r2SCAN+rVV10 with HSE06 band edges predicts that an aluminum-on-tellurium antisite defect (Al_{Te}) in chalcopyrite silver aluminum ditelluride has a (+1/0) CTL above the VBM of 0.55 eV, a (+1/0) CTL below the CBM of 1.57 eV, a (0/-1) CTL above the VBM of 0.99 eV, a (0/-1) CTL below the CBM of 1.12 eV, a (-1/-2) CTL above the VBM of 2.10 eV and a (-1/-2) CTL below the CBM of 0.02 eV.
r2SCAN+rVV10 predicts that amorphous Zr52Pb48 oxide (remark: a learned potential made the glass) has a mass density of 6.732 g cm⁻³, an E of 56.617 GPa, an avg. CN of cations of 5.374, an average bond length of 2.235 Å and a formation energy per atom of -2.695 eV per atom.
r2SCAN+rVV10 gives YCu2Sb2O4S2 (space group #139) a λ_dip (reflectance) of 470 nm and a R_min at the reflectivity dip of 21 %.
HSE06 gives Bi6Zn3Fe4O24 (space group #2) a largest sphere-integrated Fe moment magnitude of 3.95 μ_B and a largest sphere-integrated O moment magnitude of 0.14 μ_B.
PBEsol gives Li2TeF6 (space group #162) an a-axis length of 5.057 Å, a c of 4.702 Å, a ρ of 4.074 g cm⁻³, an average nearest-neighbor distance of 2.030 Å and a shortest interatomic distance d_min of 2.023 Å.
r2SCAN gives Np3S5 (space group #62) a hole effective mass along [010] of 0.75 m₀ and a mh* (∥ c) of 11 m₀.
r2SCAN+SOC predicts that Cs2KLaCl6 (space group #14) has a valence-band spin splitting Δv of 0.00 meV, a k-linear spin-splitting coefficient of the valence band of 0.00 eV Å, a spin splitting ΔCB of 0.00 meV and a CB spin-splitting coefficient α of 0.00 eV Å.
r2SCAN+DMFT at 600 K with a fixed double counting gives TiV2C2 (space group Immm) a spectral weight on magnetic ions normalised to the total at the poorer edge of the DMFT energy gap, assigned 0 if there is no gap or a broad band sets it of 0.00 %.
HSE06+SOC gives electrons in the conduction band of KNaSO4 (space group #156) a Seebeck coefficient S at T = 900 K and doping concentration 1e+18 cm⁻³ of -560 μV K⁻¹, a Seebeck coefficient S at T = 900 K and doping concentration 1e+19 cm⁻³ of -363 μV K⁻¹ and a Seebeck coefficient S at T = 900 K and doping concentration 1e+20 cm⁻³ of -177 μV K⁻¹.
r2SCAN gives Ba2HoPaO6 (space group #225) a formation energy from the elements of -3.63 eV per atom.
r2SCAN gives Cu2ZnIn2S5 (space group #8) (remark: signs depend on the cell's orientation) a piezoelectric coefficient d31 of 1.7 pC/N, a piezoelectric coefficient d32 of -1.7 pC/N, a piezoelectric coefficient d33 of 0.1 pC/N and a piezoelectric coefficient d35 of 2.1 pC/N.
r2SCAN predicts that MgCu2Ga (space group #194) has an imaginary part of the interband dielectric function at 0.5 eV of 41, an imaginary part of the interband dielectric function at 0.75 eV of 16, an imaginary part of the interband dielectric function at 1 eV of 10, an imaginary part of the interband dielectric function at 1.25 eV of 8.2, an imaginary part of the interband dielectric function at 1.5 eV of 12 and an imaginary part of the interband dielectric function at 2 eV of 24.
PET-OMAD-S (machine-learned potential) predicts that BaCaAuGa (space group #160) (remark: without LO-TO splitting) has a highest phonon wavenumber at q = 0 (without LO–TO splitting) of 181 cm⁻¹.
r2SCAN+rVV10 gives InSn2Bi(110) surface (space group #59) a surface energy per unit area of 0.63 J/m².
r2SCAN gives ScMn6GaGe5 (space group #187) a maximum local moment m_max of 2.54 μ_B, a Js of 0.00 T, an abs((N_↑ − N_↓)/(N_↑ + N_↓)) at EF of 0.00 % and an E(lowest non-FM order) − E(FM) of -10 meV per magnetic atom.
r2SCAN+U gives CoReF6 (space group R-3) an electron density-of-states effective mass of 10 m₀, an effective density of states in the conduction band at 300 K of 8.3e+20 cm^-3, a separation between the lowest conduction band and the next one of the same spin of 0.01 eV, an energy offset to the CBM of the other spin channel of 0.28 eV, an effective hole mass of 14 m₀ and a mdh* of 18 m₀.
r2SCAN gives ScHf (space group #59) a density of states at the Fermi level of 1.36 per eV per atom.
r2SCAN shifted to the HSE06 gap gives Na2Sm2Ti3O10 (space group #139) an ordinary refractive index at 589 nm of 2.13 and an index of refraction for c-polarized light (589 nm) of 2.17.
PBEsol predicts that CaPd6Bi (space group #65) has a volume of 16.6 A^3/atom.
r2SCAN gives AcHgO6I (space group P312) (-1.5% biaxial strain in the (0001) plane) a lowest optical phonon frequency at Γ (imaginary shown as negative) of -45.08 cm⁻¹, an average high-frequency dielectric constant of 3.794, a directionally averaged long-wavelength refractive index of 1.948 and a double refraction (ne − no) of -0.120.
HSE06+SOC gives electrons in the conduction band of Ba3ScTe5 (space group #193) a peak τ-scaled power factor σS²/τ at 300 K of 0.026 ×10¹⁰ W/(m K² s).
HSE06 gives calcium metagermanate wollastonite (space group #2) a calculated Eg of 5.42 eV.
N12 predicts that TaNbB4 (space group #191) (remark: doubtful) has a density of states within about 0.4 eV of the Fermi energy of 0.328 states/eV per atom.
r2SCAN gives La6Mg5Bi (space group #65) a number of electrons in occupied 5d states per La atom of 2.6, a mean energy of the filled lanthanum 5d states measured from the Fermi level of -1.20 eV, a number of electrons in occupied 4f states per La atom of 0.1, a mean energy of the filled lanthanum 4f states measured from the Fermi level of -0.77 eV, a number of electrons in occupied 6s states per Bi atom of 1.6 and a mean energy of the filled bismuth 6s states measured from the Fermi level of -10.92 eV.